First-principles data

PET-OMAD-S (machine-learned potential) predicts that TiAl2 in I41/amd has a cell volume (Z = 8) of 373.3 Å³ and a volume per atom of 15.55 Å³.

r²SCAN+SOC gives SrYAl4 in I-4m2 a cell volume (Z = 2) of 298.3 Å³ and a volume per atom of 24.86 Å³.

rev-vdW-DF2 predicts that Sb3S4 in R-3m has a cell volume (hexagonal axes, Z = 3) of 513.4 Å³ and a volume per atom of 24.45 Å³.

r²SCAN+rVV10 gives SbTe2 in C2/m a cell volume (Z = 4) of 399.4 Å³ and a volume per atom of 33.28 Å³.

MACE-MPA-0 (machine-learned potential) gives Al2In3BSb6 in P3m1 a cell volume (12 atoms) of 372.5 Å³.

r2SCAN predicts that BiSnAg in F-43m has a cell volume (12 atoms) of 329.1 Å³.

r2SCAN gives ZnSb4O9 in P2/c a cell volume of 370.7 Å³ and a number of atoms in the cell of 28.

r2SCAN gives In2Cd2O5 in Ima2 a cell volume (Z = 4) of 493.6 Å³ and a volume per atom of 13.71 Å³.